DFT results

With DFT-PBEsol, we obtain for Cu3In3SeS5 (space group P31m, no. 157) a lowest zone-center optical phonon frequency (negative if imaginary) of 39.48 cm⁻¹. Calculations on C12H8F2N2 (space group P21/c) with DFT-HSE06 yield a calculated band gap of 3.1 eV. With r²SCAN+U+rVV10, we obtain for NaTlWCl6 (space group P-31c, no. 163) a density of states effective mass for electrons of 5.4 mₑ, a conduction band effective density of states N_c at room temperature of 3.2e+20 per cm³, a separation between the lowest conduction band and the next one of the same spin of 0.94 eV, a hole effective mass of 4.3 mₑ, a valence-band density-of-states effective mass of 4.4 mₑ and a 300 K effective density of valence-band states N_V of 2.3e+20 per cm³. Calculations on Rb2SnAs2 (space group Ibam, no. 72) with r²SCAN+rVV10 shifted to the HSE06 gap yield a calculated onset energy in excess of the band gap E_g of 0.38 eV, an energy at which direct absorption first reaches 10 per micrometre of 2.29 eV, a direct optical absorption coefficient α at λ = 589 nm of 4.0 per μm and an ideal solar cell efficiency for a 0.5 μm thick absorber with direct absorption only of 18.2 %. Calculations on Rh6Zn5In (space group Immm, no. 71) with DFT-r2SCAN yield an Im ε_inter at ħω = 3 eV of 11 and an Im ε_inter at ħω = 5 eV of 4.0. With r²SCAN+rVV10 and r²SCAN, we obtain for Mo3Se2S4 (space group P-6m2) a hole Fröhlich coupling constant of 0.021, a polaron binding energy for holes of 0.83 meV and a polaronic hole mass of 0.94 mₑ. Calculations on Sn2AlNbO6 (space group Pmm2, no. 25) with SCAN+rVV10 (remark: doubtful) yield an electron effective mass m* of 0.96 mₑ. With rMS-RPBEl, we obtain for CoAl3 (space group P63/mmc, no. 194) (+0.75% uniaxial strain along [0001]) a DOS within ~0.2 eV of E_F of 0.214 states/eV per atom, a total energy per atom referenced to zero strain of 0.645 meV atom⁻¹ and a uniaxial stress (+ tensile, − compressive) of 2.038 GPa. Calculations on MgZn3C4N8 (space group R-3m, no. 166) with DFT-HSE06 yield an electron effective mass m* of 0.59 mₑ. With r²SCAN+rVV10, we obtain for Co2Cu2Ni (space group C2/m, no. 12) an E_f of 0.1 eV atom⁻¹. Calculations on Sr2P2Se6 (space group P21/c, no. 14) (at 600 K) with r²SCAN+rVV10 yield a lattice contribution to the thermal conductivity along a within one grain of size 100 nm of 0.61 W/m·K, a lattice thermal conductivity along the b axis within a single 100 nm grain of 0.59 W/m·K and a lattice thermal conductivity along the c axis within a single 100 nm grain of 0.74 W/m·K. Calculations on GeSi3C4 (space group Pmc21, no. 26) with G0W0 with spin-orbit coupling yield a calculated band gap of 3.4 eV.